Zr8Fe2Zn (space group C2/m); r²SCAN (remark: metallic, and in good metals electrons carry most of the heat); B/G ratio: 2.75; longitudinal sound velocity: 4.46 km/s; transverse wave speed cT: 2.21 km/s; vm: 2.48 km/s; Debye temperature TD: 272 K; lower limit of lattice thermal conductivity: 0.67 W/(m·K)
monoclinic Mg4MnO5 (space group C2/m, No. 12); r2SCAN+U; B/G ratio: 1.42; longitudinal sound velocity: 8.94 km/s; transverse wave speed cT: 5.39 km/s; vm: 5.96 km/s; Debye temperature TD: 834 K; lower limit of lattice thermal conductivity: 2.4 W/(m·K)
orthorhombic Ni(O2)F (space group C222_1, No. 20); r2SCAN+U (remark: metallic, and in good metals electrons carry most of the heat); B/G ratio: 2.08; longitudinal sound velocity: 5.82 km/s; transverse wave speed cT: 3.15 km/s; vm: 3.52 km/s; Debye temperature TD: 487 K; lower limit of lattice thermal conductivity: 1.5 W/(m·K)
aragonite-type europous carbonate; r²SCAN; B/G ratio: 2.08; longitudinal sound velocity: 4.46 km/s; transverse wave speed cT: 2.41 km/s; vm: 2.69 km/s; Debye temperature TD: 342 K; lower limit of lattice thermal conductivity: 0.94 W/(m·K)
monoclinic Hf2CoSi2 (space group C2/m, No. 12); r²SCAN (remark: metallic, and in good metals electrons carry most of the heat); B/G ratio: 1.55; longitudinal sound velocity: 5.63 km/s; transverse wave speed cT: 3.32 km/s; vm: 3.68 km/s; Debye temperature TD: 440 K; lower limit of lattice thermal conductivity: 1.1 W/(m·K)
orthorhombic La3Ir2Cu2Si4 (space group Immm, No. 71); r²SCAN (remark: metallic, and in good metals electrons carry most of the heat); B/G ratio: 1.66; longitudinal sound velocity: 5.18 km/s; transverse wave speed cT: 2.99 km/s; vm: 3.32 km/s; Debye temperature TD: 368 K; lower limit of lattice thermal conductivity: 0.86 W/(m·K)
Sr3BiGaO6 (space group P21/c); r²SCAN; B/G ratio: 1.65; longitudinal sound velocity: 4.90 km/s; transverse wave speed cT: 2.84 km/s; vm: 3.15 km/s; Debye temperature TD: 377 K; lower limit of lattice thermal conductivity: 0.95 W/(m·K)
triclinic CaVP2O7 (space group P-1, No. 2); r2SCAN+U; B/G ratio: 1.65; longitudinal sound velocity: 6.51 km/s; transverse wave speed cT: 3.77 km/s; vm: 4.19 km/s; Debye temperature TD: 550 K; lower limit of lattice thermal conductivity: 1.5 W/(m·K)